At the PBEsol+DMFT level, body-centered cubic Mo shows an electronic specific heat coefficient of 1.526 mJ/(mol K²). As measured, it has a Sommerfeld coefficient of 1.83 mJ/(mol K²) (natural isotopic composition).

According to r2SCAN, BaCaCu₂P₂ in P3̄m1, no. 164 has an E_hull of 5 meV/atom, a cohesive energy of the solid of 4.05 eV/atom, a density of states at the Fermi energy of 0.15 per eV per atom, an unrenormalized Sommerfeld coefficient γ_0 of 2.16 mJ/(mol K²) and a density ρ of 4.90 g/cm³.

According to r2SCAN, AuCCoY₂ in P4/mmm, no. 123 has an E_hull of 0.0 meV/atom, a cohesive energy of the solid of 5.41 eV/atom, a density of states at the Fermi energy of 0.41 per eV per atom, an unrenormalized Sommerfeld coefficient γ_0 of 4.80 mJ/(mol K²), a density ρ of 8.14 g/cm³ and a DFT+SOC formation energy of -0.615 eV/atom.

According to r2SCAN, CrNi12In3 in P4/mmm has an E_hull of 59 meV/atom, a cohesive energy of the solid of 4.18 eV/atom, a density of states at the Fermi energy of 0.81 per eV per atom, an unrenormalized Sommerfeld coefficient γ_0 of 30.4 mJ/(mol K²) and a density ρ of 9.37 g/cm³.

At the PET-OMAD-S (machine-learned potential) level, NiAu3In8 in Pm-3m shows an orientation-averaged linear thermal expansion coefficient α_L(300 K) of 17.11 10⁻⁶/K, a mode-averaged Grüneisen parameter at T = 300 K of 2.039, a C_p(300 K) of 301.4 J/(mol K) and an absolute entropy at 298.15 K of 537.5 J/(mol K).

According to r2SCAN, ordered Ge₀.₁₂₅Si₀.₈₇₅O₂ in P3₁21, no. 152 has a heat capacity at 50 K and constant volume of 6.3 J/(mol K), a heat capacity at 100 K and constant volume of 16.5 J/(mol K), a heat capacity at 200 K and constant volume of 33.6 J/(mol K), a heat capacity at 298 K and constant volume of 45.0 J/(mol K), a heat capacity at 600 K and constant volume of 62.7 J/(mol K) and a heat capacity at 1000 K and constant volume of 69.9 J/(mol K).

At the PBEsol+DMFT level, In₂Ni₃Se₂ shandite (P = 8 GPa) shows an electronic specific heat coefficient of 9.744 mJ/(mol K²).

According to r2SCAN, BrGdO₄W in P1̄, no. 2 has a vibrational entropy S_vib at T = 50 K of 28.0 J/(mol K), a vibrational entropy S_vib at T = 100 K of 72.1 J/(mol K), a vibrational entropy S_vib at T = 200 K of 143.5 J/(mol K), a vibrational entropy S_vib at T = 298 K of 196.0 J/(mol K), a vibrational entropy S_vib at T = 600 K of 301.7 J/(mol K) and a vibrational entropy S_vib at T = 1000 K of 386.4 J/(mol K).

At the r2SCAN+rVV10 level, Ag₃₆Te₂₂Tl₇ in Fm3̄m, no. 225 shows an E_hull of 6 meV/atom, a cohesive energy of the solid of 3.00 eV/atom, a density of states at the Fermi energy of 0.24 per eV per atom, an unrenormalized Sommerfeld coefficient γ_0 of 37.0 mJ/(mol K²), a density ρ of 8.38 g/cm³ and a DFT+SOC formation energy of -0.121 eV/atom.

According to r2SCAN+rVV10, Sb₂Se in P3̄m1, no. 164 has a heat capacity at 50 K and constant volume of 39.9 J/(mol K), a heat capacity at 100 K and constant volume of 61.5 J/(mol K), a heat capacity at 200 K and constant volume of 71.1 J/(mol K), a heat capacity at 298 K and constant volume of 72.9 J/(mol K), a heat capacity at 600 K and constant volume of 74.4 J/(mol K) and a heat capacity at 1000 K and constant volume of 74.7 J/(mol K).

According to r2SCAN, AlAu₂Pd₅ in I4/mmm, no. 139 has an E_hull of 9 meV/atom, a cohesive energy of the solid of 4.24 eV/atom, a density of states at the Fermi energy of 0.76 per eV per atom, an unrenormalized Sommerfeld coefficient γ_0 of 14.24 mJ/(mol K²), a density ρ of 12.91 g/cm³ and a DFT+SOC formation energy of -0.375 eV/atom.

According to PBEsol+DMFT, O₅Ti₄ in I4/m, no. 87 (+1% strain applied along the [001] axis) has an electronic specific heat coefficient of 12.366 mJ/(mol K²).

At the r2SCAN level, Ga₁₀PtY₂ in I4/mmm, no. 139 shows an E_hull of 33 meV/atom, a cohesive energy of the solid of 3.74 eV/atom, a density of states at the Fermi energy of 0.21 per eV per atom, an unrenormalized Sommerfeld coefficient γ_0 of 6.2 mJ/(mol K²), a density ρ of 7.25 g/cm³ and a DFT+SOC formation energy of -0.486 eV/atom.

At the r2SCAN level, OsTaZr in Imma, no. 74 shows an E_hull of 12 meV/atom, a cohesive energy of the solid of 7.71 eV/atom, a density of states at the Fermi energy of 0.73 per eV per atom, an unrenormalized Sommerfeld coefficient γ_0 of 5.19 mJ/(mol K²), a density ρ of 13.9 g/cm³ and a DFT+SOC formation energy of -0.470 eV/atom.

At the r2SCAN+U level, O₄WZn₂ in C2/c, no. 15 shows a heat capacity at 50 K and constant volume of 34.3 J/(mol K), a heat capacity at 100 K and constant volume of 71.4 J/(mol K), a heat capacity at 200 K and constant volume of 114.8 J/(mol K), a heat capacity at 298 K and constant volume of 137.2 J/(mol K), a heat capacity at 600 K and constant volume of 162.4 J/(mol K) and a heat capacity at 1000 K and constant volume of 170.1 J/(mol K).

At the r2SCAN+rVV10 level, amorphous Zn40In34Sn26 oxide (remark: a learned potential made the glass) shows a lattice vibrational entropy at 300 K of 2.65 k_B per atom and a zero-point energy of 61.5 meV/atom.